Calculated properties

compound  space group  system  method  remark  result
Ag$_2$GaAlO$_4$  Pc  -  DD-r²SCANH with spin-orbit coupling  -  calculated band gap 3.08 eV
CsRb$_2$AsO$_4$  I$\bar{4}$2m  -  MACE-MPA-0+D3(BJ) (machine-learned potential)  -  formation energy -1.85 eV atom⁻¹
Sc$_4$PdGa  Cm  -  r2SCAN  -  electron occupation of the 4p subshell per gallium atom 2.8; mean energy of the filled gallium 4p states measured from the Fermi level -2.03 eV
LaCu$_2$Zn$_2$  I4/mmm  (110) in-plane biaxial strain of +2%  r2SCAN  without LO-TO splitting  highest Γ-point phonon frequency 179 cm-1